First-principles data

Formula, Symmetry, Functional, Transport spin polarization (negative if minority spins dominate) [%], Smallest principal value of the plasma frequency tensor [eV], max. eigenvalue of the ωp tensor [eV], ρλ product [10⁻¹⁶ Ω m²], ρλ figure of merit along the optimum axis [10⁻¹⁶ Ω m²], ρλ along the worst axis [10⁻¹⁶ Ω m²]
CaCuI, "P-3m1, no. 164", r²SCAN, 0.0, 1.05, 3.53, 36.8, 26.4, 174.9